{"compound": "NaNi2TeO6", "space_group": "P1", "method": "r²SCAN+rVV10", "unit cell volume (Z = 1) [Å³]": 105.2, "volume per atom [Å³]": 10.52}
{"compound": "LiNa5S6", "space_group": "Amm2", "method": "DFT (PBE)", "unit cell volume (Z = 2) [Å³]": 529.0}
{"compound": "Al5Ag4Ca2", "space_group": "Fmmm", "method": "r2SCAN meta-GGA", "unit cell volume [Å³]": 891.4, "number of formula units Z": 4, "volume per atom [Å³]": 20.26}
{"compound": "CdFe4Ta", "space_group": "F-43m", "method": "MACE-MPA-0 (machine-learned potential)", "unit cell volume (24 atoms) [Å³]": 326.7}
{"compound": "Nb2S5", "space_group": "Pbam", "method": "DFT (PBEsol)", "unit cell volume (Z = 2) [Å³]": 362.6}
{"compound": "CuIn3Sb2S2", "space_group": "P-4m2", "method": "DFT (PBEsol)", "unit cell volume [Å³]": 216.8, "number of atoms in the cell": 8}
{"compound": "Hf2TaC2", "space_group": "R-3m", "method": "MACE-MPA-0 (machine-learned potential)", "unit cell volume (hexagonal axes) [Å³]": 212.7, "number of atoms in the cell": 15}
{"compound": "Ca4SbTe2Cl", "space_group": "I4/mmm", "method": "PET-MAD-S 1.6 (machine-learned potential)", "unit cell volume [Å³]": 501.8, "number of formula units Z": 2}
{"compound": "Sn2Ag5Cu", "space_group": "Pm", "method": "DFT (PBEsol)", "unit cell volume (Z = 1) [Å³]": 139.8}
{"compound": "ScZr3", "space_group": "Pm-3m", "method": "revPBE", "unit cell volume (Z = 1) [Å³]": 95.10}
{"compound": "CsCl-type strontia", "method": "vdW-DF-cx", "unit cell volume [Å³]": 29.37, "number of formula units Z": 1}
{"compound": "NiTa2O6 (nickel tantalate)", "space_group": "Cmmm", "method": "r2SCAN meta-GGA", "remark": "not the ground state", "unit cell volume [Å³]": 408.7, "number of formula units Z": 4}
{"compound": "AgPd3Ca4", "space_group": "Pmm2", "method": "PET-OMAD-S (machine-learned potential)", "unit cell volume (Z = 1) [Å³]": 185.9}
{"compound": "Ag", "space_group": "Im-3m", "method": "DFT (PBEsol)", "unit cell volume (2 atoms) [Å³]": 33.53}
{"compound": "yavapaiite-type BaGeP2O8", "space_group": "C2/m", "method": "DFT (PBEsol)", "unit cell volume (24 atoms) [Å³]": 313.6}
{"compound": "AlBe", "space_group": "R-3m", "method": "revPBE", "unit cell volume (hexagonal axes, 6 atoms) [Å³]": 78.35}
{"compound": "Cu12Ca", "space_group": "I4/mmm", "method": "r2SCAN meta-GGA", "unit cell volume [Å³]": 337.5, "number of formula units Z": 2}
{"compound": "Co8V3Ti", "space_group": "P-4m2", "method": "DFT (PBEsol)", "unit cell volume (Z = 1) [Å³]": 134.9}
{"compound": "B2 MgAu", "space_group": "Pm-3m", "method": "DFT (PBEsol)", "unit cell volume (2 atoms) [Å³]": 34.54, "volume per atom [Å³]": 17.27}
{"compound": "C15 Ru2La", "space_group": "Fd-3m", "method": "HSE06 hybrid DFT", "unit cell volume [Å³]": 454.1, "number of formula units Z": 8}
{"compound": "In3TlSc4Se8", "space_group": "R-3m", "method": "r²SCANh+SOC", "unit cell volume (hexagonal axes) [Å³]": 1232, "number of formula units Z": 3}
{"compound": "Bi2FeTe5", "space_group": "P2/m", "method": "r²SCAN+rVV10", "unit cell volume (80 atoms) [Å³]": 2450, "volume per atom [Å³]": 30.62}
{"compound": "CoAl2O4 (cobalt aluminum oxide)", "space_group": "Fd-3m", "method": "DFT-LDA", "remark": "not the ground state", "unit cell volume [Å³]": 512.4, "number of formula units Z": 8}
{"compound": "TiTaBi2", "space_group": "C2/m", "method": "r²SCAN+rVV10", "unit cell volume [Å³]": 3597, "number of formula units Z": 40, "volume per atom [Å³]": 22.48}